{"formula": "Ni6PtPd", "sg": "Cm", "xc": "MACE-MPA-0 (machine-learned potential)", "conventional cell volume (48 atoms) [Å³]": 583.9}
{"formula": "trigonal In3AlGa2P6", "sg": "P31m, no. 157", "xc": "r²SCAN+D3(BJ)", "cell volume (Z = 1) [Å³]": 272.1, "volume per atom [Å³]": 22.68}